DFT results

At the r²SCAN level, Nb2TeO8 (C2/m) shows a calculated change in the smallest direct energy gap per unit volumetric strain of 0.95 eV and a bulk modulus of elasticity of 12.1 GPa. At the r2SCAN+rVV10 level, triclinic C12H22CdCl2N4S2 (#2) shows a calculated change in the smallest direct energy gap per unit volumetric strain of -1.28 eV and a bulk modulus of elasticity of 13.9 GPa. According to r2SCAN+rVV10, monoclinic Ga2CaBa2P4 (#12) has a calculated change in the smallest direct energy gap per unit volumetric strain of 1.41 eV and a bulk modulus of elasticity of 50.9 GPa.